With r2SCAN, we obtain for RbSc5Te8 (C2/m) a cell volume V (Z = 2) of 899.6 Å³ and a volume per atom of 32.13 Å³.